First-principles data

At the DFT (PBE) level, AgAu3Cu2Sn2 (Pm) shows a volume of the unit cell of 145.9 Å³ and a number of atoms in the cell of 8.
At the vdW-DF2 level, monoclinic Ba2BiO6Sb shows a volume of the unit cell (Z = 2) of 340.1 Å³.
At the DFT (PBEsol) level, S2SeSn4Te (Pm) shows a volume of the unit cell of 211.8 Å³, a number of formula units Z of 1 and a volume per atom of 26.47 Å³.
At the DFT (r2SCAN) level, FeMgO2 (P4/mmm) shows a volume of the unit cell (4 atoms) of 38.27 Å³.
According to WC, cubic antiperovskite BiCa3N has a volume of the unit cell (5 atoms) of 113.8 Å³.
At the DFT (r2SCAN) level, KLi4Ag3Cl12 (Im-3) shows a volume of the unit cell (40 atoms) of 853.6 Å³ and a volume per atom of 21.34 Å³.
According to EAM (force field), Co6TaTi (Pmm2) (remark: doubtful: it relaxed to a cell whose proportions differ from the given one's by over 8%) has a volume of the unit cell (Z = 1) of 99.41 Å³.
According to DFT (PBE), GaSn4V6 (R-3m) has a volume of the unit cell (hexagonal axes, Z = 3) of 589.7 Å³.
According to DFT (r2SCAN), Ag3Zn2 (C2/m) has a volume of the unit cell (10 atoms) of 159.3 Å³ and a volume per atom of 15.93 Å³.
At the EAM (force field) level, fcc Pd shows a volume of the unit cell of 58.88 Å³, a number of atoms in the cell of 4 and a volume per atom of 14.72 Å³.
According to HSE06+D3, Na2Se4SnSr (I-42m) has a volume of the unit cell of 432.6 Å³ and a number of formula units Z of 2.
According to PET-OMat-S (machine-learned potential), Ge2Ni3SiTi3 (P-62m) has a volume of the unit cell of 123.0 Å³, a number of formula units Z of 1 and a volume per atom of 13.67 Å³.